Simulation summary

compound, symmetry, theory, unit cell volume (8 atoms) [Å³]
Au3PS4, No. 215, PET-OMAD-S (machine-learned potential), 163.6